Q: What does PBEsol give for ScRhZn₄ (space group #216) (uniaxial strain ∥ [001]: +2.4%)?
A: The lowest ω_opt(Γ) (< 0 if imaginary) is 89.36 cm⁻¹.

Q: What does r²SCAN give for Sr₃AlO (space group #221)?
A: The V/N is 27.6 Å³/atom.

Task: estimate the r²SCAN result for ordered Hg₀.₅Zn₀.₅S (space group #31).
Answer: incompressibility 67 GPa

Q: What does r²SCAN give for a nitrogen–hydrogen defect pair (N_O–Hᵢ) in anatase TiO₂ (space group #141) (remark: the host may rearrange around N_O–H_i(+8); N_O–H_i(+8) may not be converged)?
A: The metastable (+8/+7) defect level above the top of the valence band is 1.01 eV.

Task: estimate the HSE06 result for K2SBr2Cl4 (space group I4/m).
Answer: theoretical minimum vertical gap between the valence and conduction bands 2.73 eV and theoretical band gap with SOC 2.26 eV

Task: estimate the r2SCAN+U result for CaMg₁₄MnO₁₆ (space group #123).
Answer: incompressibility 161 GPa

Task: estimate the r2SCAN+U result for NaFe₂(HPO₄)(PO₄) (space group #2) (remark: without LO-TO splitting).
Answer: maximum zone-center phonon frequency (no LO-TO splitting) 2976 cm⁻¹

Task: estimate the r2SCAN+U result for Na₂NiF₅ (space group #15).
Answer: electron effective mass along the b axis 28 m_e and effective mass of electrons along the crystallographic a axis 39 m_e

Q: What does PET-OMat-S (machine-learned potential) give for Pb2Si7C (space group R3m)?
A: The stiffness matrix element C44 is 34.52 GPa, the polycrystalline Poisson's ratio ν (Hill average) is 0.261, the aggregate compressional wave velocity VP is 5.094 km/s, the polycrystalline transverse sound velocity is 2.896 km/s and the elastic Debye temperature θD is 342.8 K.

Q: What does r²SCAN give for SnSi₂S₆ (space group #15)?
A: The one-dimensional rms displacement of Sn atoms at 0 K is 0.041 angstrom, the one-dimensional rms displacement of Si atoms at 0 K is 0.050 angstrom and the one-dimensional rms displacement of S atoms at 0 K is 0.059 angstrom.

Task: estimate the r2SCAN + SOC result for KNaReH9 (space group Pnma).
Answer: band gap Eg including spin-orbit coupling (r2SCAN) 5.69 eV

Task: estimate the HSE06 result for C₂₀H₂₀Cl₂MnN₄O₂ (space group #2).
Answer: theoretical minimum vertical gap between the valence and conduction bands 2.76 eV